First-principles data

compound  space group  theory  result
NbTaN  P3m1  RPBE  formation energy -0.7 eV per atom
AgC  P6̄m2  r2SCAN meta-GGA  density 5.21 g/cm³; energy above competing phases 923 meV/atom; cohesive energy 4.32 eV/atom
K3NiF6  R-3m  r2SCAN+U  largest atomic moment 2.23 μB; magnetisation 0.21 T
KNaTm2Pb4  P4/mmm  r2SCAN meta-GGA  volume 29 Å³ per atom